Within the relaxation of a second structure type (r2SCAN), Ir1 Rb1 S2 (space group R-3m, rhombohedral) is found to have a DFT energy gap change ΔEg (initial phase → chalcopyrite) of -1.49 eV and a ΔV/V0 (original phase → chalcopyrite) of 17.4 %.